We ran r2SCAN+rVV10 on P6322 CaTa4O11(10-12) on P63mc GaN(10-10) and found that its minimum interfacial distance is 1.93 angstrom.
When TiSi(001) on CdGeAs<sub>2</sub>(110) is calculated with r2SCAN+rVV10, the minimum interfacial distance is 2.33 angstrom and the interface dipole potential is -0.44 eV.
When Bi<sub>3</sub>Se<sub>4</sub>(0001) on ilmenite-type CaSnO<sub>3</sub>(0001) is calculated with r2SCAN+rVV10, the minimum interfacial distance is 3.01 angstrom and the interface dipole potential is 0.506 eV.
When LaRh<sub>2</sub>(100) on Bi<sub>2</sub>Te<sub>3</sub>(0001) is calculated with r2SCAN+rVV10, the minimum interfacial distance is 2.54 angstrom.
We ran r2SCAN+rVV10 on trigonal GeO<sub>2</sub>(10-10) on BaTiSi<sub>3</sub>O<sub>9</sub>(11-20) and found that its minimum interfacial distance is 1.59 angstrom.
When Fm-3m Al(111) on Pbcm PbO(100) is calculated with r2SCAN+rVV10, the minimum interfacial distance is 3.31 angstrom and the interface dipole potential is 0.562 eV.
We ran r2SCAN+rVV10 on TaSi<sub>2</sub>(10-10) on ZrSe<sub>2</sub>(0001) and found that its minimum interfacial distance is 2.60 angstrom and its interface dipole potential is -1.41 eV.
We ran r2SCAN+rVV10 on NbP(101) on CuPN<sub>2</sub>(110) and found that its minimum interfacial distance is 2.10 angstrom and its interface dipole potential is -0.64 eV.
When Pm-3m HfRu(110) on F-43m AlSb(110) is calculated with r2SCAN+rVV10, the minimum interfacial distance is 2.44 angstrom and the interface dipole potential is 0.20 eV.
We ran r2SCAN+rVV10 on Pm-3m TmMg(100) on I4/mmm Nd2O2Te(102) and found that its minimum interfacial distance is 2.12 angstrom and its interface dipole potential is 1.30 eV.
We ran r2SCAN+rVV10 on Hf(0001) on V<sub>2</sub>O<sub>5</sub>(001) and found that its minimum interfacial distance is 2.02 angstrom and its interface dipole potential is -2.45 eV.
When InAs(100) on InP(100), lattice match 2 is calculated with r2SCAN+rVV10, the minimum distance across the interface is 2.55 angstrom.
We ran r2SCAN+rVV10 on Zr<sub>3</sub>Al<sub>3</sub>C<sub>5</sub>(0001) on hexagonal BN(0001) and found that its minimum interfacial distance is 3.39 angstrom and its interface dipole potential is 0.33 eV.
When P3221 SiO2(10-10) on P63mc BeO(0001)B, fit 3 is calculated with r2SCAN+rVV10, the minimum interfacial distance is 1.54 angstrom.
We ran r2SCAN+rVV10 on Pb(111) on YOF(0001) and found that its minimum interfacial distance is 3.04 angstrom and its interface dipole potential is 0.24 eV.
When LaTe(100) on ScNiSb(110) is calculated with r2SCAN+rVV10, the minimum interfacial distance is 2.63 angstrom and the interface dipole potential is -1.13 eV.